Computed values

AuTa2S6 [C2/m] by r2SCAN+rVV10 → unscreened Drude plasma energy 2.10 eV, lowest principal unscreened plasma frequency 0.54 eV, lowest plasmon energy 21.45 eV, interband transition threshold 0.40 eV, total solar absorptance of an opaque surface 66 %, light transmittance τ_v of a 10 nm layer 50 %
YbHfP2 [R-3m] by r2SCAN meta-GGA → unscreened Drude plasma energy 2.24 eV, lowest plasmon energy 18.17 eV, total solar absorptance of an opaque surface 56 %, light transmittance τ_v of a 10 nm layer 37 %, hyperbolic bandwidth 0.00 eV, absorptive part ε_2 of the interband dielectric function averaged from 800 to 2500 nm 24
BaRhCuSb2 [P4/nmm] by r2SCAN meta-GGA → unscreened Drude plasma energy 4.32 eV, lowest principal unscreened plasma frequency 2.91 eV, lowest plasmon energy 12.51 eV, plasmonic quality factor −ε_1/ε_2 at 633 nm 0.09, total solar absorptance of an opaque surface 48 %, light transmittance τ_v of a 10 nm layer 52 %
MgIrSn [Pnma] by r2SCAN meta-GGA → unscreened Drude plasma energy 3.72 eV, lowest principal unscreened plasma frequency 2.63 eV, lowest plasmon energy 16.59 eV, total solar absorptance of an opaque surface 50 %, light transmittance τ_v of a 10 nm layer 35 %, hyperbolic bandwidth 0.00 eV
La2Ni3PtAs4 [P-4m2] by r2SCAN meta-GGA → unscreened Drude plasma energy 3.68 eV, lowest principal unscreened plasma frequency 3.02 eV, lowest plasmon energy 15.99 eV, total solar absorptance of an opaque surface 47 %, light transmittance τ_v of a 10 nm layer 31 %, hyperbolic bandwidth 0.00 eV
Cu6In [R-3] by r2SCAN meta-GGA → unscreened Drude plasma energy 7.87 eV, lowest principal unscreened plasma frequency 7.50 eV, lowest plasmon energy 13.10 eV, plasmonic quality factor −ε_1/ε_2 at 633 nm 2.0, total solar absorptance of an opaque surface 21 %, light transmittance τ_v of a 10 nm layer 45 %
Fe5Co3 [R-3m] by r2SCAN meta-GGA → unscreened Drude plasma energy 6.19 eV, lowest principal unscreened plasma frequency 6.12 eV, lowest plasmon energy 6.97 eV, plasmonic quality factor −ε_1/ε_2 at 633 nm 0.03, total solar absorptance of an opaque surface 38 %, light transmittance τ_v of a 10 nm layer 22 %
CoAl2 [P4/mmm] by r2SCAN meta-GGA → unscreened Drude plasma energy 5.90 eV, lowest principal unscreened plasma frequency 4.70 eV, lowest plasmon energy 17.30 eV, total solar absorptance of an opaque surface 48 %, light transmittance τ_v of a 10 nm layer 52 %, hyperbolic bandwidth 0.08 eV
Pt2Cu2Ge [R-3m] by r2SCAN meta-GGA → unscreened Drude plasma energy 5.84 eV, lowest principal unscreened plasma frequency 4.39 eV, lowest plasmon energy 14.24 eV, plasmonic quality factor −ε_1/ε_2 at 633 nm 0.47, total solar absorptance of an opaque surface 40 %, light transmittance τ_v of a 10 nm layer 33 %
Ca2YMg2 [Cmmm] by r2SCAN meta-GGA → unscreened Drude plasma energy 3.59 eV, lowest principal unscreened plasma frequency 3.48 eV, lowest plasmon energy 9.91 eV, plasmonic quality factor −ε_1/ε_2 at 633 nm 0.82, total solar absorptance of an opaque surface 37 %, light transmittance τ_v of a 10 nm layer 45 %
V5Fe4Ru [P4/mmm] by r2SCAN meta-GGA → unscreened Drude plasma energy 4.69 eV, lowest principal unscreened plasma frequency 3.87 eV, lowest plasmon energy 15.22 eV, total solar absorptance of an opaque surface 41 %, light transmittance τ_v of a 10 nm layer 21 %, hyperbolic bandwidth 0.00 eV
Y4BiTe2Se [P2/m] by r2SCAN+rVV10 → unscreened Drude plasma energy 3.46 eV, lowest principal unscreened plasma frequency 3.01 eV, lowest plasmon energy 15.69 eV, total solar absorptance of an opaque surface 56 %, light transmittance τ_v of a 10 nm layer 57 %, hyperbolic bandwidth 0.00 eV
Sr2IrPd3Ge4 [P-4m2] by r2SCAN meta-GGA → unscreened Drude plasma energy 4.58 eV, lowest principal unscreened plasma frequency 2.30 eV, lowest plasmon energy 13.30 eV, plasmonic quality factor −ε_1/ε_2 at 633 nm 0.67, total solar absorptance of an opaque surface 36 %, light transmittance τ_v of a 10 nm layer 38 %
Ca2RhZn6 [P-3m1] by r2SCAN meta-GGA → unscreened Drude plasma energy 4.71 eV, lowest plasmon energy 11.64 eV, plasmonic quality factor −ε_1/ε_2 at 633 nm 0.71, total solar absorptance of an opaque surface 29 %, light transmittance τ_v of a 10 nm layer 25 %, hyperbolic bandwidth 0.00 eV
Ta3W2Mo [Cmmm] by r2SCAN meta-GGA → unscreened Drude plasma energy 7.48 eV, lowest principal unscreened plasma frequency 7.18 eV, lowest plasmon energy 15.05 eV, plasmonic quality factor −ε_1/ε_2 at 633 nm 0.21, total solar absorptance of an opaque surface 35 %, light transmittance τ_v of a 10 nm layer 28 %
Ca2Mg5Zn2Al [P4/mbm] by r2SCAN meta-GGA → unscreened Drude plasma energy 4.70 eV, lowest principal unscreened plasma frequency 4.33 eV, lowest plasmon energy 11.17 eV, plasmonic quality factor −ε_1/ε_2 at 633 nm 2.0, total solar absorptance of an opaque surface 19 %, light transmittance τ_v of a 10 nm layer 35 %
Ni3Bi2 [Ibam] by r2SCAN meta-GGA → unscreened Drude plasma energy 3.06 eV, lowest principal unscreened plasma frequency 2.05 eV, lowest plasmon energy 15.58 eV, plasmonic quality factor −ε_1/ε_2 at 633 nm 0.08, total solar absorptance of an opaque surface 46 %, light transmittance τ_v of a 10 nm layer 32 %
Sc3PtGa2 [P4/mmm] by r2SCAN meta-GGA → unscreened Drude plasma energy 3.73 eV, lowest principal unscreened plasma frequency 3.16 eV, lowest plasmon energy 13.81 eV, plasmonic quality factor −ε_1/ε_2 at 633 nm 0.19, total solar absorptance of an opaque surface 41 %, light transmittance τ_v of a 10 nm layer 25 %
Y3Ag4SnS8 [R-3m] by r2SCAN meta-GGA → unscreened Drude plasma energy 2.22 eV, lowest principal unscreened plasma frequency 1.56 eV, lowest plasmon energy 0.80 eV, interband transition threshold 1.02 eV, above-plasmon transparency window width 0.22 eV, total solar absorptance of an opaque surface 75 %
CrMnNi2 [I4/mmm] by r2SCAN meta-GGA → unscreened Drude plasma energy 2.81 eV, lowest principal unscreened plasma frequency 1.66 eV, lowest plasmon energy 12.49 eV, total solar absorptance of an opaque surface 38 %, light transmittance τ_v of a 10 nm layer 9 %, hyperbolic bandwidth 0.00 eV
La8Au2In [C2/m] by r2SCAN meta-GGA → unscreened Drude plasma energy 2.28 eV, lowest principal unscreened plasma frequency 1.81 eV, lowest plasmon energy 10.78 eV, plasmonic quality factor −ε_1/ε_2 at 633 nm 0.48, total solar absorptance of an opaque surface 34 %, light transmittance τ_v of a 10 nm layer 23 %
LaRh6Ge3Si [P-6m2] by r2SCAN meta-GGA → unscreened Drude plasma energy 3.23 eV, lowest principal unscreened plasma frequency 3.09 eV, lowest plasmon energy 17.49 eV, total solar absorptance of an opaque surface 45 %, light transmittance τ_v of a 10 nm layer 22 %, hyperbolic bandwidth 0.00 eV
MgHfPt4Zn2 [P4/mmm] by r2SCAN meta-GGA → unscreened Drude plasma energy 5.84 eV, lowest principal unscreened plasma frequency 2.94 eV, lowest plasmon energy 13.45 eV, plasmonic quality factor −ε_1/ε_2 at 633 nm 0.19, total solar absorptance of an opaque surface 38 %, light transmittance τ_v of a 10 nm layer 28 %
Sc4AgAuGa2 [R-3m] by r2SCAN meta-GGA → unscreened Drude plasma energy 3.53 eV, lowest plasmon energy 13.08 eV, total solar absorptance of an opaque surface 50 %, light transmittance τ_v of a 10 nm layer 31 %, hyperbolic bandwidth 0.00 eV, absorptive part ε_2 of the interband dielectric function averaged from 800 to 2500 nm 22
La2Rh4ZnGe3 [P-4m2] by r2SCAN meta-GGA → unscreened Drude plasma energy 3.67 eV, lowest principal unscreened plasma frequency 2.51 eV, lowest plasmon energy 14.23 eV, total solar absorptance of an opaque surface 43 %, light transmittance τ_v of a 10 nm layer 28 %, hyperbolic bandwidth 0.00 eV
Sr2In2Ga [C2/m] by r2SCAN meta-GGA → unscreened Drude plasma energy 2.75 eV, lowest principal unscreened plasma frequency 1.79 eV, lowest plasmon energy 10.79 eV, total solar absorptance of an opaque surface 45 %, light transmittance τ_v of a 10 nm layer 20 %, hyperbolic bandwidth 0.05 eV
Ca3Au4Zn4 [Immm] by r2SCAN meta-GGA → unscreened Drude plasma energy 4.38 eV, lowest principal unscreened plasma frequency 3.84 eV, lowest plasmon energy 4.18 eV, above-plasmon transparency window width 0.00 eV, plasmonic quality factor −ε_1/ε_2 at 633 nm 1.2, total solar absorptance of an opaque surface 27 %
Hf2FeZn [P4/mmm] by r2SCAN meta-GGA → unscreened Drude plasma energy 3.97 eV, lowest principal unscreened plasma frequency 3.65 eV, lowest plasmon energy 17.45 eV, total solar absorptance of an opaque surface 47 %, light transmittance τ_v of a 10 nm layer 23 %, hyperbolic bandwidth 0.00 eV
HfAu3 [I4/mmm] by r2SCAN meta-GGA → unscreened Drude plasma energy 5.64 eV, lowest principal unscreened plasma frequency 4.76 eV, lowest plasmon energy 12.06 eV, plasmonic quality factor −ε_1/ε_2 at 633 nm 0.23, total solar absorptance of an opaque surface 40 %, light transmittance τ_v of a 10 nm layer 36 %
Sc2Ag2In [P4/mbm] by r2SCAN meta-GGA → unscreened Drude plasma energy 3.84 eV, lowest principal unscreened plasma frequency 2.65 eV, lowest plasmon energy 11.81 eV, plasmonic quality factor −ε_1/ε_2 at 633 nm 0.02, total solar absorptance of an opaque surface 41 %, light transmittance τ_v of a 10 nm layer 26 %
Sc3ZrNi4 [R-3m] by r2SCAN meta-GGA → unscreened Drude plasma energy 5.07 eV, lowest principal unscreened plasma frequency 4.81 eV, lowest plasmon energy 13.64 eV, total solar absorptance of an opaque surface 42 %, light transmittance τ_v of a 10 nm layer 41 %, hyperbolic bandwidth 0.00 eV
Mg3Ag4Al [I4/mmm] by r2SCAN meta-GGA → unscreened Drude plasma energy 7.08 eV, lowest principal unscreened plasma frequency 6.18 eV, lowest plasmon energy 8.81 eV, plasmonic quality factor −ε_1/ε_2 at 633 nm 0.08, total solar absorptance of an opaque surface 25 %, light transmittance τ_v of a 10 nm layer 15 %